K2SiSeS2 (#12)
functional: r²SCAN+rVV10
occupied S 3p band center relative to the valence band maximum: -2.23 eV

lithium mercury gallium iodide (Li2HgGa2I6) (#2)
functional: r²SCAN+rVV10
occupied I 5p band center relative to the valence band maximum: -1.81 eV